Ti9Pb2 [R-3m] by a learned potential, on a structure that the potential relaxed and DFT didn't => V_MLIP (MLIP-relaxed geometry, not DFT-relaxed) 18.29 Å³ per atom, formation energy from a machine-learning potential on its own relaxed structure without DFT relaxation 0.016 eV/atom, MLIP energy above competing phases (MLIP-relaxed structure, no DFT relaxation) 115 meV/atom